Calculated properties

## antimony trichloride (SbCl₃) (Pnma)
r²SCAN+rVV10 results
calculated density: 3.35 g cm⁻³
formation energy with respect to competing phases: -282 meV/atom
atomization energy per atom: 2.78 eV/atom
experiment: density = 3.14 g/cm³ (from unit cell), cohesive energy = 2.61 eV per atom (heats of formation)

## AsPdS (Pca2₁)
r²SCAN results
net spin moment: 0.00 μB/atom

## ordered Sc₀.₅In₀.₅N (P4̄m2), +2% biaxial strain in the (001) plane
PBEsol results
out-of-plane strain ε_⊥ for the (001) orientation: -3.114 %

## BN (P-6m2), sheet, 1 layer
vdW-DF-cx results
cleavage energy E_cl: 0.39 J m-2

## α-B (R-3m), -2.4% biaxial strain in the (10-10) plane, other dimensions held
PBEsol results
mean distance to the closest neighbouring atom: 1.694 Å
minimum first-shell distance around B: 1.630 Å
distance from B to its farthest first-shell neighbor: 1.973 Å

## As₂SrZn₂ (P3̄m1)
r²SCAN+rVV10 results
highest Γ-point phonon frequency without LO–TO splitting: 198 1/cm

## O₇Ta₃ (I4̄m2)
r²SCAN results
ΔE_f: -2.97 eV/atom

## InCrS3 (R3c)
r²SCAN+rVV10 results
ΔE_f: -0.87 eV/atom